Calculations on Pb2Ru2Zr3 [No. 139] with GGA-PBEsol yield a density of 10.10 g/cm³, an energy above competing phases of 126 meV/atom and a states at Fermi level of 1.06 per eV per atom.

With r²SCAN, we obtain for Hf3Pt2CuInGe2 [P3m1] a density of 11.91 g/cm³, an energy above competing phases of 44 meV/atom and a cohesive energy of 5.73 eV/atom.